Computed values

tetragonal NaNdO$_{2}$ [#141] by r²SCAN -> elastic constant (C11) 198 GPa, elastic constant (C12) 101 GPa, elastic constant (C13) 66.7 GPa, elastic constant (C33) 83.7 GPa, elastic constant (C44) 49.3 GPa, elastic constant (C66) 63.9 GPa
orthorhombic CuSi$_{4}$Zr$_{2}$ [#63] by r²SCAN -> elastic constant (C44) 117 GPa, elastic constant (C55) 123 GPa, elastic constant (C66) 117 GPa
Ca3IrO6 [R-3] by r²SCAN -> elastic constant (C15) 5.3 GPa
hexagonal CuGa$_{2}$Mg$_{3}$Y$_{3}$ [#189] by r²SCAN -> elastic constant (C11) 113 GPa, elastic constant (C12) 31.5 GPa, elastic constant (C13) 49.1 GPa, elastic constant (C33) 99.7 GPa, elastic constant (C44) 64.4 GPa
monoclinic AgBiCa$_{2}$Se$_{4}$ [#10] by r2SCAN+rVV10 -> elastic constant (C46) 8.4 GPa
monoclinic FGdMoO$_{4}$ [#14] by r²SCAN -> elastic constant (C44) 31.8 GPa, elastic constant (C55) 39.4 GPa, elastic constant (C66) 35.7 GPa, elastic constant (C15) -3.8 GPa, elastic constant (C25) 3.5 GPa, elastic constant (C35) -12.8 GPa
monoclinic CoPtTi$_{2}$ [#10] by r²SCAN -> elastic constant (C44) 67.3 GPa, elastic constant (C55) 66.1 GPa, elastic constant (C66) 51.6 GPa, elastic constant (C15) -5.2 GPa, elastic constant (C25) -3.4 GPa, elastic constant (C35) -6.7 GPa
Zr3S [I-4] by r²SCAN -> elastic constant (C16) 1.9 GPa
hexagonal CrNi$_{5}$ [#189] by r²SCAN -> elastic constant (C11) 336 GPa, elastic constant (C12) 158 GPa, elastic constant (C13) 116 GPa, elastic constant (C33) 395 GPa, elastic constant (C44) 68.6 GPa
monoclinic AuNb$_{2}$S$_{6}$ [#12] by r2SCAN+rVV10 -> elastic constant (C11) 42.6 GPa, elastic constant (C12) 10.1 GPa, elastic constant (C13) 20.2 GPa, elastic constant (C22) 201 GPa, elastic constant (C23) 32.9 GPa, elastic constant (C33) 168 GPa
monoclinic AuCuSe$_{4}$ [#11] by r²SCAN -> elastic constant (C11) 33.5 GPa, elastic constant (C12) 28.0 GPa, elastic constant (C13) 26.7 GPa, elastic constant (C22) 89.4 GPa, elastic constant (C23) 20.9 GPa, elastic constant (C33) 137 GPa
monoclinic La$_{4}$O$_{7}$Rh [#12] by r²SCAN -> elastic constant (C44) 35.8 GPa, elastic constant (C55) 56.9 GPa, elastic constant (C66) 75.7 GPa, elastic constant (C15) 0.0 GPa, elastic constant (C25) -7.7 GPa, elastic constant (C35) 15.6 GPa
Sc3BO6 [Cmc21] by r²SCAN -> elastic constant (C44) 72.8 GPa, elastic constant (C55) 79.9 GPa, elastic constant (C66) 50.5 GPa
gamma-AgMgSb by r2SCAN+rVV10 -> elastic constant (C11) 81.4 GPa, elastic constant (C12) 62.3 GPa, elastic constant (C44) 37.1 GPa
trigonal AsBaCrO$_{6}$ [#149] by r2SCAN+U and HSE06 -> elastic constant (C11) 244 GPa, elastic constant (C12) 120 GPa, elastic constant (C13) 54.4 GPa, elastic constant (C33) 127 GPa, elastic constant (C44) 35.9 GPa, elastic constant (C15) -22.2 GPa
hexagonal S$_{8}$Ta$_{5}$ [#194] by r²SCAN -> elastic constant (C11) 229 GPa, elastic constant (C12) 63.4 GPa, elastic constant (C13) 50.8 GPa, elastic constant (C33) 162 GPa, elastic constant (C44) 64.2 GPa